Computed values

Crystal & Space group & Method & Result \\
\hline
rhombohedral AsI3 & R-3 & hybrid DFT (HSE06) & unit-cell volume (hexagonal axes) 1142 Å³; number of atoms in the cell 24; volume per atom 47.57 Å³ \\
Rh2CdGe3 & Fmm2 & PET-MAD-S 1.6 (machine-learned potential) & unit-cell volume 397.3 Å³; number of formula units Z 4; volume per atom 16.55 Å³ \\